Computed values

[r²SCAN+U] vanadium oxydifluoride (space group Cc): volume of the conventional unit cell = 201.3 Å³, number of formula units Z = 4
[DFT (PBEsol)] Zr₂Ti₄GeAs₂ (space group Amm2): volume of the conventional unit cell (18 atoms) = 310.0 Å³
[DFT (r2SCAN)] Pd₆PH₂ (space group P2₁/m): volume of the conventional unit cell = 220.3 Å³, number of atoms in the cell = 18
[DFT (r2SCAN)] InAl3N2As2 (space group Cm): volume of the conventional unit cell = 271.6 Å³, number of formula units Z = 2
[PBE+D3(BJ)] BiPTa₂O₄S₄ (space group Cm): volume of the conventional unit cell = 444.8 Å³, number of atoms in the cell = 24
[r²SCAN+rVV10] Ag₂CdGeTeSe₃ (space group Cm): volume of the conventional unit cell = 435.5 Å³, number of atoms in the cell = 16, volume per atom = 27.22 Å³
[DFT (r2SCAN)] CuAl₃ (space group P3̄m1): volume of the conventional unit cell = 58.56 Å³, number of formula units Z = 1, volume per atom = 14.64 Å³
[DFT (r2SCAN)] BaLaHg₄ (space group P6/mmm): volume of the conventional unit cell = 176.7 Å³, number of formula units Z = 1
[DFT (PBEsol)] Ni₃CdO₇ (space group R3̄): volume of the conventional unit cell (hexagonal axes, Z = 6) = 741.8 Å³, volume per atom = 11.24 Å³
[DFT (r2SCAN)] LaZnPO (space group P4/nmm): volume of the conventional unit cell = 145.1 Å³, number of formula units Z = 2
[DFT (PBE)] Ni₄MnAl₃ (space group Im3̄m): volume of the conventional unit cell = 194.2 Å³, number of atoms in the cell = 16, volume per atom = 12.14 Å³
[r²SCANh] CsMg4P2As (space group P4/mmm): volume of the conventional unit cell (Z = 1) = 207.0 Å³
[DFT (PBEsol)] InAlPAs (space group P3m1): volume of the conventional unit cell = 96.07 Å³, number of atoms in the cell = 4
[DFT (r2SCAN)] WV2O6 (space group P42/mnm): volume of the conventional unit cell = 189.3 Å³, number of atoms in the cell = 18, volume per atom = 10.52 Å³
[hybrid DFT (HSE06)] tantalum dioxyfluoride (space group Pmma): volume of the conventional unit cell (8 atoms) = 119.4 Å³
[PET-MAD-S 1.6 (machine-learned potential)] HfTaCu (space group I4mm): volume of the conventional unit cell = 104.0 Å³, number of formula units Z = 2
[DFT (r2SCAN)] Co7Ni3 (space group Amm2): volume of the conventional unit cell = 212.0 Å³, number of formula units Z = 2
[r²SCAN+rVV10] K₂VP₂S₇ (space group C2/m): volume of the conventional unit cell (48 atoms) = 1166 Å³
[DFT (LDA)] BaSrCa₂Zn₄Ge₄ (space group C2/m): volume of the conventional unit cell (24 atoms) = 531.0 Å³
[r²SCAN+rVV10] CaY₂Th₄Se₁₂ (space group P3̄1m): volume of the conventional unit cell (19 atoms) = 609.3 Å³
[r²SCAN+rVV10] NaLiFe₂Te₄ (space group I4̄2m): volume of the conventional unit cell (16 atoms) = 491.2 Å³, volume per atom = 30.70 Å³
[DFT (r2SCAN)] Au₄In₂Bi (space group C2/c): volume of the conventional unit cell (Z = 4) = 619.9 Å³
[DFT (PBEsol)] Pb₃CdSe₄ (space group I4/mmm): volume of the conventional unit cell = 431.7 Å³, number of atoms in the cell = 16
[r²SCAN+rVV10] BaLa₇Sb₆ (space group P2₁): volume of the conventional unit cell (28 atoms) = 933.2 Å³